Computed values

Compound	Space group	Method	Remark	Result
ThRu2Si2	I4/mmm	rev-vdW-DF2	-	computed band gap Eg 0.0 eV
AgGaGeO4	I-4	DFT (r2SCAN)	without LO-TO splitting	ω_max(Γ) 847 1/cm
ZrRhPtGa	I-4m2	DFT (r2SCAN)	-	shear modulus μ 58.0 GPa; Young's modulus 158 GPa; Poisson's ratio (μ) 0.37; mass per unit volume 12 g/cm³; hydrostatic bulk modulus 197 GPa; universal anisotropy 3.1
Pu5Ga3	I4/mcm	DFT (r2SCAN)	-	N_6d(EF) of Pu in states/(eV·Pu atom) 0.33; N_5f(EF) of Pu in states/(eV·Pu atom) 1.16; N_4s(EF) of Ga in states/(eV·Ga atom) 0.025; N_4p(EF) of Ga in states/(eV·Ga atom) 0.34